First-principles data

| crystal | space group | method | result |
|---|---|---|---|
| Cd$_{2}$SrK$_{3}$Cl$_{9}$ | #164 | r2SCAN+rVV10 | density of states effective mass for electrons 0.40 mₑ; N$_{c}$ at 300 K 6.3e+18 cm⁻³; CB1–CB2 separation 1.53 eV; hole mass 1.3 mₑ; density of states effective mass of holes 6.4 mₑ; 300 K effective density of valence-band states N$_{V}$ 4.1e+20 cm⁻³ |
| Al$_{2}$BeCo$_{3}$ | #164 | r2SCAN, from the Fermi surface | directionally averaged Drude plasma energy 5.05 eV |
| LiB | P63/mmc | PET-OMat-S (machine-learned potential) | softest optical mode frequency at q = 0 (negative if unstable) 137.2 cm⁻¹ |
| MgAu8Sn2 | Immm | r2SCAN | interband ε$_{2}$ at 3 eV 7.5; interband ε$_{2}$ at 5 eV 4.8 |